DFT results

* monoclinic C<sub>7</sub>H<sub>7</sub>MnN<sub>7</sub>O [Cc, monoclinic]: r2SCAN+rVV10 constant-volume heat capacity at 50 K 60 J/(mol K), constant-volume heat capacity at 100 K 126 J/(mol K), constant-volume heat capacity at 200 K 202 J/(mol K), constant-volume heat capacity at 298 K 260 J/(mol K), constant-volume heat capacity at 600 K 384 J/(mol K), constant-volume heat capacity at 1000 K 465 J/(mol K)
* D022 VAl<sub>3</sub> [I4/mmm, tetragonal]: r2SCAN constant-volume heat capacity at 50 K 5.2 J/(mol K), constant-volume heat capacity at 100 K 32.0 J/(mol K), constant-volume heat capacity at 200 K 70.8 J/(mol K), constant-volume heat capacity at 298 K 84.8 J/(mol K), constant-volume heat capacity at 600 K 95.6 J/(mol K), constant-volume heat capacity at 1000 K 98.4 J/(mol K)
* tetragonal La<sub>2</sub>Ir<sub>3</sub>ZnGa<sub>4</sub> [P-4m2, tetragonal]: r2SCAN energy above the ground-state hull 67 meV atom⁻¹, cohesive energy 4.92 eV atom⁻¹, total density of states (TDOS) at E<sub>F</sub> 0.71 per eV per atom, Sommerfeld constant without mass enhancement 16.6 mJ/(mol K²), density 10.43 g/cc, energy of formation including the spin-orbit interaction -0.705 eV atom⁻¹
* tetragonal Ag<sub>2</sub>CuInS<sub>4</sub> [I-42m, tetragonal], +0.8% biaxial strain in the (001) plane: PBEsol+DMFT Sommerfeld parameter γ 17.088 mJ/(mol K²)